interface of ZnSe with Hg0.375Zn0.4375Cd0.1875S (substrate: GaAs(001)) by HSE06 with spin–orbit coupling => electron barrier from the first layer into the second -0.955 eV, hole barrier from the first layer into the second 0.357 eV, computed first layer's gap 2.32 eV, computed second layer's gap 1.72 eV
interface of SrSn0.75Ti0.25O3 with K0.5Na0.5TaO3 (substrate: BaTiO3(001)) by a dielectric-dependent hybrid with spin–orbit coupling (remark: this method failed a lab check: barrier for electrons) => electron barrier from the first layer into the second -1.162 eV
interface of InPSb (Sb content 25%) with InGaAs (In content 93.75%) (substrate: InAs(001)) by HSE06 with spin–orbit coupling => electron barrier from the first layer into the second -0.403 eV, hole barrier from the first layer into the second 0.030 eV, computed first layer's gap 0.650 eV, computed second layer's gap 0.277 eV
interface of Si with SiGe (Ge content 28.125%) (substrate: Si0.4375Ge0.5625(110)) by HSE06 with spin–orbit coupling => electron barrier from the first layer into the second 0.164 eV, hole barrier from the first layer into the second -0.144 eV, computed first layer's gap 0.955 eV, computed second layer's gap 0.976 eV
interface of ZnCdSe (Zn content 43.75%) with ZnCdSe (Zn content 68.75%) (substrate: InP(001)) by HSE06 with spin–orbit coupling => electron barrier from the first layer into the second 0.191 eV, hole barrier from the first layer into the second -0.0528 eV, computed first layer's gap 1.68 eV, computed second layer's gap 1.82 eV
interface of Hg0.625Cd0.375S0.125Te0.875 with Hg0.6875Cd0.3125Se0.1875Te0.8125 (substrate: CdS0.1875Te0.8125(110)) by HSE06 with spin–orbit coupling => electron barrier from the first layer into the second -0.073 eV, hole barrier from the first layer into the second -0.029 eV, computed first layer's gap 0.161 eV, computed second layer's gap 0.060 eV
PbZrO3/SrHf0.5Ge0.5O3 on PrScO3(001) by a dielectric-dependent hybrid with spin–orbit coupling (remark: this method failed a lab check: barrier for electrons) => electron barrier from the first layer into the second 2.183 eV
In0.25Al0.75As/In0.0625Al0.9375As0.4375Sb0.5625 on InP(110) by HSE06 with spin–orbit coupling => electron barrier from the first layer into the second 0.074 eV, hole barrier from the first layer into the second -0.442 eV, computed first layer's gap 1.713 eV, computed second layer's gap 1.344 eV
interface of Hg0.625Zn0.375S0.75Te0.25 with MgSe (substrate: InP(001)) by HSE06 with spin–orbit coupling => electron barrier from the first layer into the second 1.707 eV, hole barrier from the first layer into the second 1.156 eV, computed first layer's gap 0.661 eV, computed second layer's gap 3.524 eV
interface of InAlP (In content 68.75%) with AlGaAs (Al content 43.75%) (substrate: GaP0.5625Sb0.4375(001)) by HSE06 with spin–orbit coupling => electron barrier from the first layer into the second 0.032 eV, hole barrier from the first layer into the second -0.402 eV, computed first layer's gap 2.107 eV, computed second layer's gap 1.737 eV
interface of InAs with In0.75Al0.1875Ga0.0625As (substrate: AlSb(001)) by HSE06 with spin–orbit coupling => electron barrier from the first layer into the second 0.214 eV, hole barrier from the first layer into the second 0.016 eV, computed first layer's gap 0.175 eV, computed second layer's gap 0.406 eV
interface of InAlP (In content 6.25%) with AlGaP (Al content 75%) (substrate: GaP(001)) by HSE06 with spin–orbit coupling => electron barrier from the first layer into the second 0.139 eV, hole barrier from the first layer into the second -0.082 eV, computed first layer's gap 2.150 eV, computed second layer's gap 2.206 eV
interface of AlGaSb (Al content 25%) with AlSb (substrate: AlSb(001)) by HSE06 with spin–orbit coupling => electron barrier from the first layer into the second 0.381 eV, hole barrier from the first layer into the second 0.383 eV, computed first layer's gap 0.779 eV, computed second layer's gap 1.543 eV
interface of ZnSeTe (Te content 75%) with ZnSTe (Te content 87.5%) (substrate: GaSb(001)) by HSE06 with spin–orbit coupling => electron barrier from the first layer into the second 0.145 eV, hole barrier from the first layer into the second -0.060 eV, computed first layer's gap 1.722 eV, computed second layer's gap 1.807 eV
interface of InAs with Al0.375Ga0.625As0.125Sb0.875 (substrate: GaSb(001)) by HSE06 with spin–orbit coupling => electron barrier from the first layer into the second 1.126 eV, hole barrier from the first layer into the second -0.397 eV, computed first layer's gap 0.263 eV, computed second layer's gap 0.992 eV
interface of In0.5Al0.5As0.4375Sb0.5625 with GaSb (substrate: GaSb(001)) by HSE06 with spin–orbit coupling => electron barrier from the first layer into the second 0.018 eV, hole barrier from the first layer into the second -0.431 eV, computed first layer's gap 1.003 eV, computed second layer's gap 0.589 eV
Si0.5Ge0.5/Ge on Si(001) by HSE06 with spin–orbit coupling => electron barrier from the first layer into the second 0.216 eV, hole barrier from the first layer into the second -0.541 eV, computed first layer's gap 0.781 eV, computed second layer's gap 0.455 eV
interface of In0.75Ga0.25As0.3125P0.6875 with InP (substrate: InP(001)) by HSE06 with spin–orbit coupling => electron barrier from the first layer into the second 0.099 eV, hole barrier from the first layer into the second 0.194 eV, computed first layer's gap 1.091 eV, computed second layer's gap 1.384 eV
In0.125Ga0.875As0.4375Sb0.5625/In0.25Al0.75As on In0.25Al0.75As(001) by HSE06 with spin–orbit coupling => electron barrier from the first layer into the second 0.265 eV, hole barrier from the first layer into the second 1.04 eV, computed first layer's gap 0.628 eV, computed second layer's gap 1.93 eV
interface of Al0.9375Ga0.0625As0.125Sb0.875 with AlGaSb (Al content 81.25%) (substrate: InAs(001)) by HSE06 with spin–orbit coupling => electron barrier from the first layer into the second 0.002 eV, hole barrier from the first layer into the second -0.140 eV, computed first layer's gap 1.473 eV, computed second layer's gap 1.335 eV
interface of β-Ga2O3 with β-(In0.125Ga0.875)2O3 (substrate: β-Ga2O3(001)) by a dielectric-dependent hybrid with spin–orbit coupling => electron barrier from the first layer into the second -0.168 eV, computed first layer's gap 5.041 eV, computed second layer's gap 4.863 eV
Zn0.25Cd0.5Mg0.25S/GaAs on GaAs(110) by HSE06 with spin–orbit coupling (remark: this method failed a lab check: barrier for electrons) => electron barrier from the first layer into the second 0.149 eV
β-Al1.25In0.25Ga0.5O3/β-Al0.5Ga1.5O3 on β-Al1.25In0.25Ga0.5O3(−201) by a dielectric-dependent hybrid with spin–orbit coupling => electron barrier from the first layer into the second -0.420 eV, computed first layer's gap 6.013 eV, computed second layer's gap 5.535 eV
interface of AlGaSb (Al content 68.75%) with GaPSb (Sb content 93.75%) (substrate: InAs(001)) by HSE06 with spin–orbit coupling => electron barrier from the first layer into the second -0.459 eV, hole barrier from the first layer into the second -0.260 eV, computed first layer's gap 1.298 eV, computed second layer's gap 0.579 eV